Crystal; Space group; Case; Theory; Remark; Result
Cu2ZnO4; I41/amd; at 300 K; r2SCAN; -; "median free path (heat carriers) 50 nm; median speed (heat carriers) 3.5 km/s; median lifetime (heat carriers) 15 ps"
Zn0.375Cd0.625Se/Zn0.1875Cd0.3125Mg0.5Se on InP(001); -; -; HSE06 with spin–orbit coupling; -; "electron barrier from the first layer into the second 0.496 eV; hole barrier from the first layer into the second 0.393 eV; theoretical first layer's gap 1.62 eV; theoretical second layer's gap 2.51 eV"
Ca5Ga6O14; Cmc21; N on O's site, site 8b at 0.13 0.12 0.38, in the growth that favours it most; r2SCAN with HSE06 band edges; further charges may be stable; formation energy with Fermi level in mid gap 2.31 eV
YSi2TaO8; I-4; -; PET-OMAD-S (machine-learned potential); -; "lowest optical phonon at the zone centre (negative if imaginary) 166.4 cm⁻¹; mean lattice thermal conductivity at 300 K 8.911 W/(m K); lattice thermal conductivity across the c axis at 300 K 10.46 W/(m K); lattice thermal conductivity along the c axis at 300 K 5.809 W/(m K); mean lattice thermal conductivity at 300 K with a single isotope of each element 8.921 W/(m K)"
RbTlI2O6; #6; at the lattice parameters of KRbI2O6; PBEsol; without LO-TO splitting; top optical phonon 760 cm⁻¹
KCu4AsS4; #4; -; RPBE; it relaxed far from the starting structure; theoretical band gap 1.36 eV
celestine (SrSO4); Pnma; -; r2SCAN; -; "mean Bader basin volume (Sr) 16.6 Å³; mean Bader basin volume (S) 3.3 Å³; mean Bader basin volume (O) 14.3 Å³"
InGa3Se4; Cm; sheet, 2 layers; SevenNet-l3i5+D3(BJ) (machine-learned potential); -; cleavage energy 0.30 J/m²
CsPt2Se3 (cesium platinum selenide); #166; electrons in the conduction band; r2SCAN with spin–orbit coupling; The undoped crystal's own electrons and holes change the coefficient by 10 μV/K or more up to 10¹⁸ per cm³ at 900 K, and the second set's often at heavier doping and lower temperature too. Those values hang on the gap, and on giving electrons and holes the same relaxation time. r2SCAN usually makes a gap too narrow. HSE06 gives these bands a gap of 1.59 eV; "Seebeck coefficient at 300 K (doping 1e+18 per cm³) -498 μV/K; Seebeck coefficient at 300 K (doping 1e+19 per cm³) -302 μV/K; Seebeck coefficient at 300 K (doping 1e+20 per cm³) -128 μV/K; Seebeck coefficient at 300 K (doping 1e+21 per cm³) -33 μV/K"
BiZnO2F; #11; -; r2SCAN with spin–orbit coupling; -; "valence spin splitting 0.00 meV; valence spin splitting coefficient α 0.00 eV Å; conduction spin splitting 0.00 meV; conduction spin splitting coefficient α 0.00 eV Å"
LaNiO2; P4/mmm; -2% biaxial strain in the (100) plane; HSE06; doubtful; lowest optical phonon at the zone centre (negative if imaginary) -121.9 cm⁻¹
intermetallic Sc6NiRu5; #71; -; r2SCAN; -; "mean Bader basin volume (Sc) 10.1 Å³; mean Bader basin volume (Ni) 19.0 Å³; mean Bader basin volume (Ru) 22.9 Å³"
Ga3VO7 (gallium vanadium oxide); #160; -; PET-MAD-S 1.6 (machine-learned potential); -; bulk modulus 147 GPa
wadsleyite (magnesium orthosilicate); -; -; r2SCAN; -; "elastic constant (C44) 111 GPa; elastic constant (C55) 123 GPa; elastic constant (C66) 102 GPa"
amorphous 49.1Ta2O5-26.3Ga2O3-24.6HfO2 (mol%); -; -; r2SCAN+rVV10; a learned potential made the glass; density 7.08 g/cm³
amorphous Fe81Ni7B12; -; -; r2SCAN; a learned potential made the glass; "density 7.543 g/cm³; mean coordination 12.31; mean bond length 2.508 Å; formation energy 0.070 eV/atom"
ordered Cd0.8Hg0.2Se0.2Te0.8; #44; -; PBEsol; -; energy of formation -0.35 eV per atom
intermetallic Mg6Sn3Bi; #36; -; r2SCAN; -; "mean Bader charge (Mg) 1.47 e; mean Bader charge (Sn) -2.30 e; mean Bader charge (Bi) -1.92 e"
intermetallic Ti12CoIn3; #123; -; r2SCAN; -; site moments (Co) -1.49 μB
intermetallic NiPd6Sn; #225; double counting: fixed, bands: pbesol, kelvin: 600; PBEsol+DMFT at 600 K with a fixed double counting; -; magnetic ions' share of the states at the poorer edge of the gap by DMFT, taken as 0 if there is no gap or a wide band sets it 0.00 %
intermetallic TaWMo6; #123; -; r2SCAN; -; energy of formation -0.07 eV per atom
cadmium selenite; #62; -; r2SCAN; -; "mean Bader charge (Cd) 1.39 e; mean Bader charge (Se) 2.06 e; mean Bader charge (O) -1.15 e"
KBiBeF6; P21/m; -; r2SCAN shifted to the HSE06 gap with spin–orbit coupling; -; "onset of direct absorption at 1 per μm 5.91 eV; theoretical onset above band gap 0.05 eV; onset of direct absorption at 10 per μm 6.01 eV; direct absorption at 589 nm 0.00 per μm; efficiency of an ideal solar cell 0.5 μm thick by direct absorption 0.0 %"
Mg6SnO8 (magnesium tin oxide); #225; lithium-for-magnesium substitution; r2SCAN with HSE06 band edges; "further charges may be stable; The perfect crystal gains by a distortion that a defect or a carrier set off in another calculation, so it is probably unstable at 0 K, and these numbers are for the undistorted form"; emission width at 300 K (electron capture at charge 0) 0.72 eV
AgBiP2Se6; #148; iodine-for-selenium substitution, at (0.0, 0.37, 0.63), Wyckoff 18f, defect E_form minimized over allowed chemical potentials; r2SCAN+rVV10 with HSE06 band edges; further charges may be stable; "formation energy with Fermi level at valence band top (charge +1) 0.79 eV; formation energy with Fermi level at valence band top (charge 0) 1.86 eV; formation energy with Fermi level at valence band top (charge -1) 2.92 eV"
Ce6Ni6P17 (cerium nickel phosphide); #217; -; r2SCAN; -; net moment 0.07 μB per atom
BaThTe4 (barium thorium telluride); #12; -; r2SCAN+rVV10; -; "electrons per atom (filled shells, Ba 5p) 6.0; band centre from the Fermi level (filled shells, Ba 5p) -14.05 eV; electrons per atom (filled shells, Th 6d) 2.5; electrons per atom (filled shells, Th 5f) 0.6; band centre from the Fermi level (filled shells, Th 5f) -2.23 eV; electrons per atom (filled shells, Te 5s) 1.8"
CsCeIn2Cl6 (cesium cerium indium chloride); #146; -; r2SCAN+U; -; "nearest neighbours (Ce–Cl) 2.75 Å; nearest neighbours (In–Cl) 3.03 Å; nearest neighbours (Cs–Cl) 3.39 Å"
La4S2TeSeH4; #12; +1.6% equibiaxial strain in (001); optB88-vdW; -; theoretical smallest direct gap 2.100 eV
TaPdB; Cmcm; -; r2SCAN; -; "absorption of a small sphere in water (400 to 700 nm) 12 μm²/μm³; absorption of a small sphere in water (700 to 1350 nm) 4.4 μm²/μm³"
EuNi2As2 (europium nickel arsenide); #139; -; r2SCAN; -; volume 16.8 Å³ per atom
amorphous B59N14H27 (ρ = 2.428 g/cm³); -; -; r2SCAN+rVV10; "a learned potential made the glass; the glass is under strong stress; the alloy has partly unmixed; this method failed its lab check; its conductivities tend to be low"; "Allen-Feldman thermal conductivity at 300 K 1.50 W/(m K); thermal diffusivity at 300 K 0.588 mm²/s"